DFT results

- cubic BaCuGe (space group P213, cubic): vdW-DF-cx unit cell volume (Z = 4) 293.8 Å³